Computed values

- Ba$_2$CaCuGa$_2$F$_{14}$ in C2/c, no. 15: r²SCAN average self-force constant of Ba 89 N/m, average self-force constant of Ca 141 N/m, average self-force constant of Cu 241 N/m, average self-force constant of Ga 383 N/m, average self-force constant of F 118 N/m
- AgInS$_2$ in R$\bar{3}$m, no. 166: r²SCAN average self-force constant of Ag 29 N/m, average self-force constant of In 112 N/m, average self-force constant of S 86 N/m
- AuSbTe in C2/c, no. 15: r2SCAN+rVV10 average self-force constant of Au 110 N/m, average self-force constant of Sb 111 N/m, average self-force constant of Te 102 N/m
- Cu$_2$Ga$_2$TeSe$_3$ in C2, no. 5: r²SCAN average self-force constant of Cu 64 N/m, average self-force constant of Ga 140 N/m, average self-force constant of Te 147 N/m, average self-force constant of Se 138 N/m
- MnAsO$_4$ in P2$_1$/c, no. 14: r2SCAN+U average self-force constant of Mn 318 N/m, average self-force constant of As 741 N/m, average self-force constant of O 274 N/m
- BiMnO$_3$ in C2/c, no. 15: r2SCAN+U average self-force constant of Bi 180 N/m, average self-force constant of Mn 290 N/m, average self-force constant of O 149 N/m
- Hf$_3$Nb$_2$Ga$_3$ in P6$_3$/mcm, no. 193: r²SCAN average self-force constant of Hf 154 N/m, average self-force constant of Nb 202 N/m, average self-force constant of Ga 153 N/m
- HgCd(SCN)$_4$ in I$\bar{4}$, no. 82: r²SCAN average self-force constant of Hg 69 N/m, average self-force constant of Cd 132 N/m, average self-force constant of C 773 N/m, average self-force constant of N 643 N/m, average self-force constant of S 220 N/m
- La3CuO6 in P2/m: r²SCAN average self-force constant of La 197 N/m, average self-force constant of Cu 375 N/m, average self-force constant of O 148 N/m
- Y$_4$MgV$_3$O$_{12}$ in P$\bar{1}$, no. 2: r2SCAN+U average self-force constant of Y 215 N/m, average self-force constant of Mg 193 N/m, average self-force constant of V 346 N/m, average self-force constant of O 191 N/m
- alpha-Zr$_2$N$_2$S: r²SCAN average self-force constant of Zr 285 N/m, average self-force constant of N 250 N/m, average self-force constant of S 108 N/m
- AlTa3(PO4)6 in R3: r²SCAN average self-force constant of Al 292 N/m, average self-force constant of Ta 611 N/m, average self-force constant of P 1030 N/m, average self-force constant of O 381 N/m
- Na$_5$Al(PO$_4$)$_2$F$_2$ in P$\bar{3}$, no. 147: r²SCAN average self-force constant of Na 57 N/m, average self-force constant of Al 338 N/m, average self-force constant of P 1044 N/m, average self-force constant of O 346 N/m, average self-force constant of F 123 N/m
- SiTe in Cmc2$_1$, no. 36: r2SCAN+rVV10 average self-force constant of Si 195 N/m, average self-force constant of Te 112 N/m
- Ba$_2$P$_2$O$_7$ in Pnma, no. 62: r²SCAN average self-force constant of Ba 102 N/m, average self-force constant of P 1020 N/m, average self-force constant of O 335 N/m
- Ga-1212 (Sr$_2$YCu$_2$GaO$_7$): r²SCAN average self-force constant of Sr 112 N/m, average self-force constant of Y 176 N/m, average self-force constant of Cu 243 N/m, average self-force constant of Ga 355 N/m, average self-force constant of O 169 N/m